Formula	Symmetry	Theory	Remark	Result
Cu2ZnSiTe2Se2	P1	HSE06+D3	-	total magnetic moment per formula unit 0.00 μ_B
TbOs2Si2	I4/mmm	DFT (r2SCAN)	4f moments left out	magnetic moment 0.00 μB/formula unit
Na2Mn2CS	P4mm	DFT-LDA	another spin order may be lower	magnetic moment 2.00 μB/formula unit
SrYO2	P21/m	DFT (r2SCAN)	the magnetic order is undecided	magnetic moment per formula unit 0.09 μB
Th3Co13B2	P6/mmm	DFT (r2SCAN)	the magnetic order is undecided	magnetic moment 13.95 μB per formula unit
CdMnCl4	P2/m	PBE+U	another spin order may be lower	total magnetic moment 5.00 μB per formula unit
L12 Mn3Sb	Pm-3m	DFT (PBEsol)	-	total spin moment 5.97 μB per formula unit
Mn2Rh5Cu	I4/mmm	DFT (PBEsol)	not the ground state	net magnetic moment 0.00 μB per formula unit
BaAuGe	P63/mmc	r2SCAN+rVV10	the magnetic order is undecided	magnetic moment 0.15 μB/formula unit
ErPdBi	F-43m	hybrid DFT (HSE06)	other calculations of this phase find no net moment	total magnetic moment 3.00 μB per formula unit
Mn4GaAl5	C2/m	DFT (r2SCAN)	-	total spin moment 11.49 μB/formula unit
Zr2FeIn	P4/mmm	hybrid DFT (HSE06)	-	total spin moment per formula unit 0.77 μB